compound, space group, theory, result
face-centered cubic platinum, -, r2SCAN, unit cell volume (4 atoms) 61.21 Å³; volume per atom 15.30 Å³
monoclinic Zr2Fe2Ga, "C2/m, no. 12", r2SCAN, unit cell volume (10 atoms) 159.5 Å³
monoclinic HfB2O5, "P21/c, no. 14", r2SCAN, unit cell volume (Z = 4) 270.7 Å³
Y2TaN3O, Immm, PBEsol, unit cell volume 187.3 Å³; number of atoms in the cell 14; volume per atom 13.38 Å³